Computed values

r2SCAN+rVV10 predicts that a (100) slab of cubic Pd5Se8 (F-43m) has a work function of 5.34 eV. HSE06 predicts that trigonal PtCu5In4 (P3m1) (remark: doubtful: it includes the strain energy of another functional's geometry) has a formation energy of 0.16 eV/atom.